Calculated properties

According to RPBE, Ti<sub>2</sub>MoAl<sub>5</sub> (P4/mmm) (remark: doubtful: the average over energy may be far from the value at the Fermi level itself, and can even change the other way) has an electronic DOS in a window of about ±0.2 eV centered on the Fermi energy of 0.589 states/eV per atom.
According to GGA-PBE, ZrNb2N3 (P-3m1) has an electronic DOS in a window of about ±0.2 eV centered on the Fermi energy of 0.408 states/eV per atom.
According to GGA-PBE, LaPd2 (P6/mmm) (-1% biaxial strain in the (0001) plane) has an electronic DOS in a window of about ±0.2 eV centered on the Fermi energy of 0.614 states/eV per atom, an average v<sub>F</sub> of 4.258 10⁵ m/s and a mean in-plane normal stress in the tension-positive convention of -1.954 GPa.
According to LDA, Ir<sub>3</sub>Pt (P-6m2) has an electronic DOS in a window of about ±0.2 eV centered on the Fermi energy of 1.324 states/eV per atom and an average v<sub>F</sub> of 4.332 10⁵ m/s.
According to LDA, TaHf<sub>2</sub>C<sub>3</sub> (P-3m1) (at the lattice parameters of TaNb<sub>2</sub>C<sub>3</sub>) has an electronic DOS in a window of about ±0.2 eV centered on the Fermi energy of 0.230 states/eV per atom.
At the GGA-PBEsol level, CsCl-type RuSi (+1.5% axial strain along [110] at fixed cross-section) (remark: doubtful) shows an electronic DOS in a window of about ±0.2 eV centered on the Fermi energy of 0.129 states/eV per atom.
According to LDA, Ni<sub>4</sub>GeSi<sub>3</sub> (R3) has an electronic DOS in a window of about ±0.2 eV centered on the Fermi energy of 0.344 states/eV per atom.
According to r²SCAN, TiWIrAl (F-43m) has an electronic DOS in a window of about ±0.2 eV centered on the Fermi energy of 1.013 states/eV per atom, an average v<sub>F</sub> of 3.214 10⁵ m/s, a polycrystalline shear modulus in the Voigt-Reuss-Hill approximation of 83.83 GPa, a polycrystalline Young's modulus (Hill) of 223.6 GPa, an elastic stiffness coefficient c<sub>11</sub> of 295.4 GPa and an elastic stiffness coefficient c<sub>12</sub> of 188.1 GPa.